MnZnCr3AlSe8 [R3m] by MACE-MPA-0 (machine-learned potential) => unit-cell volume (hexagonal axes, Z = 3) 905.0 Å³, volume per atom 21.55 Å³
PbSe₅Sn₄ [I4/m, #87] by LDA => unit cell volume (20 atoms) 519.8 Å³
ordered RuP₀.₅As₀.₅ [Pmc2₁, #26] by PET-MAD-S 1.6 (machine-learned potential) => conventional cell volume (8 atoms) 115.8 Å³
AgCaZn [C2/m, #12] by PET-OMAD-S (machine-learned potential) => cell volume 253.4 Å³, number of atoms in the cell 12
C₆H₄ClN₃ [P1̄, #2] by r2SCAN+rVV10 => unit-cell volume (Z = 2) 286.8 Å³
AuNiO₂ [R3̄m, #166] by PBEsol => cell volume V (hexagonal axes, Z = 3) 133.8 Å³, volume per atom 11.15 Å³
MgB4 [Pnma] by r2SCAN => volume of the conventional unit cell (Z = 4) 177.2 Å³, volume per atom 8.860 Å³
AlBN₂ [P3m1, #156] by optB86b-vdW => conventional cell volume 33.20 Å³, number of atoms in the cell 4
InAl3P2As2 [P3m1] by PBEsol => unit cell volume 182.7 Å³, number of atoms in the cell 8
bulk Janus 3R-MoSSe by GFN1-xTB (tight binding) (remark: doubtful: it relaxed to a cell whose proportions differ from the given one's by over 8%) => cell volume V (hexagonal axes) 169.2 Å³, number of formula units Z 3
Bi₂O₆Pb [P3̄1m, #162] by MACE-MPA-0 (machine-learned potential) => unit cell volume (9 atoms) 150.7 Å³
Ni₈O₁₆VZn₇ [R3̄m, #166] by r2SCAN+U => volume of the conventional unit cell (hexagonal axes, 96 atoms) 910.1 Å³
C₂MgO₆Sr [R3̄, #148] by PBEsol => unit cell volume (hexagonal axes, 30 atoms) 342.9 Å³, volume per atom 11.43 Å³
CsCd4P3 [P4/mmm] by PET-OMat-S (machine-learned potential) => unit cell volume (Z = 1) 216.4 Å³
NbRh₃Zn₂ [P4/mmm, #123] by r2SCAN => volume of the unit cell (6 atoms) 85.98 Å³, volume per atom 14.33 Å³
AuGeSc [P6₃mc, #186] by PBEsol => conventional cell volume (Z = 2) 109.2 Å³
Cu₂PbTe₄Zn [I4̄2m, #121] by PBEsol => conventional cell volume 459.1 Å³, number of formula units Z 2
ISY [R3̄m, #166] by r2SCAN+rVV10 => unit-cell volume (hexagonal axes) 563.0 Å³, number of formula units Z 6
CsS₆Te₂ [R3̄m, #166] by PBEsol => cell volume (hexagonal axes, Z = 6) 1599 Å³
CsRbTe₃ [Cmc2₁, #36] by PBEsol => volume of the unit cell 818.5 Å³, number of formula units Z 4
BiHf₂Zr [P4/mmm, #123] by r2SCAN => volume of the unit cell 91.40 Å³, number of atoms in the cell 4
NiPtAgAl [F-43m] by PET-OMat-S (machine-learned potential) => volume of the conventional unit cell (16 atoms) 232.5 Å³
Ge₂Pt₃ [P3̄m1, #164] by HSE06 => volume of the conventional unit cell 84.51 Å³, number of atoms in the cell 5
TaNb3P4 [C2] by PBEsol => conventional cell volume 248.2 Å³, number of formula units Z 2